compound; space group; theory; result
NaTlZn2F6; P4/mmm; DFT-r2SCAN; "energy above hull 36 meV/atom; cohesive energy 3.66 eV/atom; density 5.92 g/cm³; formation energy with spin-orbit coupling -2.503 eV/atom"
Li3PaV2S6; C2/m; DFT-r2SCAN; "energy above hull 0.0 meV/atom; cohesive energy 4.79 eV/atom; density 4.30 g/cm³; formation energy with spin-orbit coupling -1.615 eV/atom"
CsTl2Zn2Cl7; R32; r²SCAN+rVV10; "energy above hull 83 meV/atom; cohesive energy 2.98 eV/atom; density 3.78 g/cm³; formation energy with spin-orbit coupling -1.445 eV/atom"
Ca2PtPuO6; C2/m; r²SCAN+U; "energy above hull 124 meV/atom; density 7.24 g/cm³"